Simulation summary

r2SCAN gives SrIrAl9 (P63/mmc) a ratio of absorption cross-section to particle volume for a small sphere suspended in water at wavelengths of 400 to 700 nm of 10 μm²/μm³ and a ratio of absorption cross-section to particle volume for a small sphere suspended in water at wavelengths of 700 to 1350 nm of 3.5 μm²/μm³.
r2SCAN predicts that TiMoS3 (P21/m) has a ratio of absorption cross-section to particle volume for a small sphere suspended in water at wavelengths of 400 to 700 nm of 12 μm²/μm³ and a ratio of absorption cross-section to particle volume for a small sphere suspended in water at wavelengths of 700 to 1350 nm of 8.8 μm²/μm³.